Simulation summary

Task: estimate the r2SCAN+rVV10 result for BeNaBO$_{3}$ (space group P2$_{1}$/c, no. 14).
Answer: unit cell volume (24 atoms) 229.7 Å³ and volume per atom 9.570 Å³

Task: estimate the r2SCAN+rVV10 result for La$_{2}$SeF$_{4}$ (space group R$\bar{3}$m, no. 166).
Answer: unit cell volume (hexagonal axes, Z = 3) 349.0 Å³

Task: estimate the MACE-MPA-0 (machine-learned potential) result for Bi$_{2}$Mg$_{2}$Sr (space group P$\bar{3}$m1, no. 164).
Answer: unit cell volume (Z = 1) 162.9 Å³

Task: estimate the PBEsol result for HfMoTiC$_{3}$ (space group P3m1, no. 156).
Answer: unit cell volume (12 atoms) 160.5 Å³

Task: estimate the PBEsol result for mercuric sulfide (space group P3$_{1}$21, no. 152).
Answer: unit cell volume (Z = 3) 123.1 Å³ and volume per atom 20.51 Å³

Q: What does PBEsol give for PdNi5Te6Se2 (space group R3m)?
A: The volume of the conventional unit cell (hexagonal axes) is 862.4 Å³, the number of atoms in the cell is 42 and the volume per atom is 20.53 Å³.

Q: What does r2SCAN+D3(BJ) give for Nb$_{2}$Ta$_{2}$SeS$_{11}$ (space group Pm, no. 6)?
A: The unit cell volume is 301.3 Å³ and the number of atoms in the cell is 16.

Task: estimate the r2SCAN+U result for TaMnO$_{4}$ (space group I4$_{1}$md, no. 109).
Answer: unit-cell volume 269.5 Å³ and number of atoms in the cell 24

Q: What does PET-OMat-S (machine-learned potential) give for NbBiLi$_{2}$O$_{6}$ (space group R3, no. 146)?
A: The cell volume (hexagonal axes) is 347.1 Å³ and the number of formula units Z is 3.

Q: What does r²SCAN give for Ni2PdCl6 (space group P-3m1)?
A: The conventional cell volume (9 atoms) is 194.6 Å³.

Q: What does r²SCAN give for OsRu$_{3}$B$_{8}$ (space group Pmm2, no. 25)?
A: The volume of the conventional unit cell is 108.1 Å³ and the number of atoms in the cell is 12.

Q: What does PBEsol give for Hf3Rh6Zn2Ga (space group Immm)?
A: The cell volume V (24 atoms) is 358.6 Å³.

Task: estimate the r²SCAN result for CdZn3S3Se (space group Amm2).
Answer: unit cell volume (16 atoms) 347.7 Å³

Q: What does rMS-RPBEl give for V$_{4}$WC$_{5}$ (space group P3m1, no. 156)?
A: The unit cell volume is 105.3 Å³ and the number of formula units Z is 1.

Q: What does PET-MAD-S 1.6 (machine-learned potential) give for KMg4As3 (space group R-3m)?
A: The unit cell volume (hexagonal axes) is 601.9 Å³, the number of atoms in the cell is 24 and the volume per atom is 25.08 Å³.

Q: What does PBE give for Fe$_{2}$BaS$_{3}$ (space group Cmcm, no. 63)?
A: The cell volume (Z = 4) is 483.4 Å³.